Simulation summary

Crystal	Symmetry	System	Theory	Remark	Result
Li2CdSnS4	Pmn21	Li on Sn's site	r2SCAN with HSE06 band edges	-	PL band width W(300 K) for electron capture by the 0 state 0.40 eV
Mg$_{4}$TiN$_{4}$	P$\bar{1}$, triclinic	C-on-N substitution, Wyckoff position 2i (0.49, 0.81, 0.89)	r2SCAN with HSE06 band edges	-	PL band width W(300 K) for electron capture by the 0 state 0.49 eV
perovskite YGaO3	Pnma	Mg on Ga's site	r2SCAN with HSE06 band edges	-	PL band width W(300 K) for electron capture by the 0 state 0.65 eV
Ag$_{2}$BeSiSe$_{4}$	I$\bar{4}$, tetragonal	Se-site vacancy	r2SCAN with HSE06 band edges	-	PL band width W(300 K) for electron capture by the +2 state 0.39 eV
Na$_{6}$MgS$_{4}$	P6$_{3}$mc, hexagonal	S-site vacancy, Wyckoff position 2b at (1/3, 2/3, 0.06)	r2SCAN with HSE06 band edges	further charges may be stable	free-to-bound emission linewidth at 300 K (hole capture in charge state +1) 0.54 eV
chalcopyrite BeSiP$_{2}$	-	Be-site vacancy	r2SCAN with HSE06 band edges	further charges may be stable	PL band width W(300 K) for electron capture by the +2 state 0.28 eV
kermesite (antimony oxysulfide)	-	N-on-O substitution, Wyckoff position 2i (0.07, 0.91, 0.07)	r2SCAN+rVV10 with HSE06 band edges	-	PL band width W(300 K) for electron capture by the 0 state 0.32 eV
Ba$_{2}$In$_{2}$O$_{5}$ (barium indate)	Ima2, orthorhombic	O-site vacancy, Wyckoff site 8c, atomic coordinates 0.01, 0.75, 0.25	r2SCAN with HSE06 band edges	further charges may be stable	free-to-bound emission linewidth at 300 K (hole capture in charge state +1) 0.44 eV
HfZrO4	P21	P on O's site, site 2a at 0.43 0.14 0.37	r2SCAN with HSE06 band edges	further charges may be stable	free-to-bound emission linewidth at 300 K (hole capture in charge state -1) 0.59 eV
Ga2AlN3	Imm2	N on Ga's site	r2SCAN with HSE06 band edges	-	free-to-bound emission linewidth at 300 K (hole capture in charge state 0) 0.46 eV
ZnTe (zinc telluride)	-	Ni-on-Zn substitution	hybrid DFT (HSE06)	-	PL band width W(300 K) for electron capture by the 0 state 0.22 eV
ZnBeSe$_{2}$	I$\bar{4}$2d, tetragonal	Al-on-Be substitution	r2SCAN with HSE06 band edges	-	free-to-bound emission linewidth at 300 K (hole capture in charge state -1) 0.56 eV